YCu4Ga in Cmmm was studied in DFT (r2SCAN), where its mean atomic volume equals 15.0 A^3/atom.